vdW-DF run on ordered HgSe₀.₅Te₀.₅ in R3̄m finished: cell volume (hexagonal axes, 12 atoms) = 344.3 Å³, volume per atom = 28.69 Å³